Compound, Symmetry, Functional, Result
Cd3 Hg1 Mg1 Se5, R3m, PBEsol, K0 51 GPa
Br8 Cd1 Cs1 Mn2, P-3, r²SCAN+U+rVV10, local magnetic moment on Mn 4.28 Bohr magnetons
C8 Cs1, P6/mmm, r2SCAN, absorption cross section per unit volume of a small sphere in water from 400 to 700 nm 25 μm²/μm³; absorption cross section per unit volume of a small sphere in water from 700 to 1350 nm 16 μm²/μm³
Cu1 S2 Y1, P212121, r2SCAN, elastic constant C11 112 GPa; elastic constant C12 61.1 GPa; elastic constant C13 67.1 GPa; elastic constant C22 113 GPa; elastic constant C23 55.2 GPa; elastic constant C33 128 GPa